{"compound": "Li2BC11", "space_group": "Pmm2", "system": "spin-orbit: if heavy", "method": "r2SCAN with the coupling to phonons", "Sommerfeld constant from r2SCAN with any spin-orbit coupling correction included [mJ/(mol K²)]": 4.95}